{"formula": "ScRhZn3Cd", "sg": "R3m", "xc": "HSE12", "remark": "doubtful: it includes the strain energy of another functional's geometry", "energy of mixing from ScRhZn4 and ScRhCd4 in the F-43m structure [meV/atom]": 36.07}